Calculated properties

Within r2SCAN+U+rVV10, the (0 1 0) wurtzite-derived β-copper gallium oxide surface is found to have a γ_surf of 1.3 J/m2.

Within r²SCAN, the (110) surface of Ta2WO3 (space group P4/mmm) is found to have a γ_surf of 2.2 J/m2.

the (1 0 0) TaV4W surface (space group #216) (terminated by half a plane of Ta over 2 V) was studied in r²SCAN, where its γ_surf equals 3.3 J/m2.

Within GGA-PBEsol, the (100) surface of Ta3Ge2 (space group P4/mbm) is found to have a γ_surf of 2.0 J/m2.

Within r²SCAN, the (103) surface of Sr4TiTa3O12 (space group P4/mmm) is found to have a γ_surf of 1.3 J/m2.

the (11-21) ZrCo6Ge6 surface (space group #191) (no spin) was studied in r²SCAN, where its γ_surf equals 1.9 J/m2.

Within r²SCAN, the (01-12) Cr5Ga surface (space group #164) is found to have a γ_surf of 2.2 J/m2.

the (12-31) Sr2Pd12Ga7 surface (space group #174) was studied in r²SCAN, where its γ_surf equals 1.1 J/m2.

the (21-30) Zr6RhBi2 surface (space group #189) was studied in r²SCAN, where its γ_surf equals 1.4 J/m2.

Within r²SCAN, the (01-15) surface of NaLiSn2 (space group R-3m) (remark: perhaps lowered by a distortion) is found to have a γ_surf of 0.3 J/m2.

Within PET-MAD-S 1.6+D3(BJ) (machine-learned potential), the (010) surface of NaAuI3 (space group C2/m) (8.1 Å film) is found to have a γ_surf of 0.2 J/m2.

the (0 1 0) Sc2Ge3 surface (space group #71) was studied in r²SCAN, where its γ_surf equals 0.9 J/m2.

the (30-31) ThAl3 surface (space group #194) was studied in r²SCAN, where its γ_surf equals 1.3 J/m2.

Within r²SCAN, the (1 1 6) Mg5ZnSn6Sb12 surface (space group #82) is found to have a γ_surf of 0.5 J/m2.

Within r²SCAN, the (121) surface of Nb3Co2NiSi3 (space group Pnma) is found to have a γ_surf of 2.7 J/m2.

Within r²SCAN, the (11-20) RbCdInCl6 surface (space group #149) (13.3 Å film) is found to have a γ_surf of 0.2 J/m2.